DFT-r2SCAN run on CuGa₂:Pt (3 Pt_Cu per 7 Cu sites) finished: volume change on forming from the elements = -7.52 %, heat of formation = -0.271 eV/atom, energy above competing phases = 0.045 eV/atom
DFT-r2SCAN run on Hf₃NiRu₂ (#123) finished: energy above hull = 59 meV/atom, cohesive energy = 6.74 eV/atom, states at Fermi level = 0.40 per eV per atom, unenhanced Sommerfeld coefficient = 5.58 mJ/(mol K²), density = 13.31 g/cm³, formation energy with spin-orbit coupling = -0.693 eV/atom
r2SCAN+rVV10 run on YSbAs₂ (#6) finished: energy above hull = 73 meV/atom, cohesive energy = 4.16 eV/atom, states at Fermi level = 0.04 per eV per atom, unenhanced Sommerfeld coefficient = 0.40 mJ/(mol K²), density = 5.90 g/cm³, formation energy with spin-orbit coupling = -0.846 eV/atom
r2SCAN+rVV10 run on Hg₄Se₃S (#31) finished: energy above hull = 34 meV/atom, cohesive energy = 1.99 eV/atom, states at Fermi level = 0.005 per eV per atom, unenhanced Sommerfeld coefficient = 0.096 mJ/(mol K²), density = 7.91 g/cm³, formation energy with spin-orbit coupling = -0.229 eV/atom
DFT-r2SCAN run on Sr3Pd2Ag9 (Immm) finished: energy above hull = 46 meV/atom, cohesive energy = 3.06 eV/atom, states at Fermi level = 0.35 per eV per atom, unenhanced Sommerfeld coefficient = 11.3 mJ/(mol K²), density = 7.80 g/cm³
DFT-r2SCAN run on TaCrP4 (Cm) finished: energy above hull = 112 meV/atom, cohesive energy = 4.64 eV/atom, states at Fermi level = 0.25 per eV per atom, unenhanced Sommerfeld coefficient = 3.54 mJ/(mol K²), density = 6.73 g/cm³, formation energy with spin-orbit coupling = -0.478 eV/atom
PBEsol+DMFT run on Co2PdSe4 (P-1), P-1 order finished: electronic heat capacity coefficient γ = 12.866 mJ/(mol K²)
DFT-r2SCAN run on Y3Pt2Sn3 (Cmcm) finished: energy above hull = 20 meV/atom, cohesive energy = 5.27 eV/atom, states at Fermi level = 0.29 per eV per atom, unenhanced Sommerfeld coefficient = 5.44 mJ/(mol K²), density = 8.99 g/cm³, formation energy with spin-orbit coupling = -1.070 eV/atom
DFT-r2SCAN run on RbClO4 (Pnma) finished: vibrational entropy (50 K) = 32.4 J/(mol K), vibrational entropy (100 K) = 72.6 J/(mol K), vibrational entropy (200 K) = 125.4 J/(mol K), vibrational entropy (298 K) = 162.6 J/(mol K), vibrational entropy (600 K) = 244.8 J/(mol K), vibrational entropy (1000 K) = 314.4 J/(mol K) [measured: standard entropy 161.1 J/(mol K) (298 K)]
DFT-r2SCAN run on ScAlSi (P-62m) finished: energy above hull = 54 meV/atom, cohesive energy = 4.66 eV/atom, states at Fermi level = 0.38 per eV per atom, unenhanced Sommerfeld coefficient = 2.70 mJ/(mol K²), density = 3.25 g/cm³
DFT-r2SCAN run on VW₂Cr₃ (#123) finished: energy above hull = 132 meV/atom, cohesive energy = 5.09 eV/atom, states at Fermi level = 0.36 per eV per atom, unenhanced Sommerfeld coefficient = 5.10 mJ/(mol K²), density = 11.93 g/cm³, formation energy with spin-orbit coupling = 0.090 eV/atom
DFT-r2SCAN run on La₂NiIr₃ (#166) finished: energy above hull = 0.0 meV/atom, cohesive energy = 6.33 eV/atom, states at Fermi level = 0.57 per eV per atom, unenhanced Sommerfeld coefficient = 8.04 mJ/(mol K²), density = 13.81 g/cm³, formation energy with spin-orbit coupling = -0.677 eV/atom
PBEsol+DMFT run on ZrTaMoSi₆ (#3) finished: electronic heat capacity coefficient γ = 7.209 mJ/(mol K²)
PBEsol+DMFT run on Sc3Zr3MnSb2 (P-62m), at 2 GPa finished: electronic heat capacity coefficient γ = 37.872 mJ/(mol K²)
DFT-r2SCAN run on La₂RuZn₃ (#166) finished: energy above hull = 95 meV/atom, cohesive energy = 3.39 eV/atom, states at Fermi level = 0.78 per eV per atom, unenhanced Sommerfeld coefficient = 11.10 mJ/(mol K²), density = 8.04 g/cm³
DFT-r2SCAN run on PdAu6Sn (P-6m2) finished: energy above hull = 74 meV/atom, cohesive energy = 3.54 eV/atom, states at Fermi level = 0.31 per eV per atom, unenhanced Sommerfeld coefficient = 5.84 mJ/(mol K²), density = 16.43 g/cm³, formation energy with spin-orbit coupling = -0.048 eV/atom
DFT-r2SCAN run on ScAu₂In (#123) finished: energy above hull = 85 meV/atom, cohesive energy = 3.94 eV/atom, states at Fermi level = 0.38 per eV per atom, unenhanced Sommerfeld coefficient = 3.52 mJ/(mol K²), density = 11.64 g/cm³, formation energy with spin-orbit coupling = -0.629 eV/atom
DFT-r2SCAN run on Ca₃Ce₂ZrN₆ (#12) finished: vibrational entropy (50 K) = 12 J/(mol K), vibrational entropy (100 K) = 60 J/(mol K), vibrational entropy (200 K) = 173 J/(mol K), vibrational entropy (298 K) = 266 J/(mol K), vibrational entropy (600 K) = 456 J/(mol K), vibrational entropy (1000 K) = 605 J/(mol K)
r2SCAN+rVV10 run on amorphous Ti60Zr40 oxide (remark: a learned potential made the glass) finished: vibrational entropy at 300 K = 2.10 k_B per atom, zero-point energy = 72.6 meV/atom
DFT-r2SCAN run on Ti₂Pd₉Ge (#123) finished: energy above hull = 26 meV/atom, cohesive energy = 4.74 eV/atom, states at Fermi level = 0.17 per eV per atom, unenhanced Sommerfeld coefficient = 4.9 mJ/(mol K²), density = 10.56 g/cm³
DFT-r2SCAN run on BaLaGa3O7 (Cmm2) finished: vibrational entropy (50 K) = 25 J/(mol K), vibrational entropy (100 K) = 83 J/(mol K), vibrational entropy (200 K) = 190 J/(mol K), vibrational entropy (298 K) = 275 J/(mol K), vibrational entropy (600 K) = 457 J/(mol K), vibrational entropy (1000 K) = 604 J/(mol K)
DFT-r2SCAN run on ZrMnGe (#129) finished: energy above hull = 43 meV/atom, cohesive energy = 4.93 eV/atom, states at Fermi level = 0.43 per eV per atom, unenhanced Sommerfeld coefficient = 3.06 mJ/(mol K²), density = 6.94 g/cm³
PBEsol+DMFT run on PtNi₂Si (#140) finished: electronic heat capacity coefficient γ = 3.300 mJ/(mol K²)
PBEsol+DMFT run on Cr₅Ir (#123), constrained to the Co₅Ir lattice finished: electronic heat capacity coefficient γ = 23.016 mJ/(mol K²)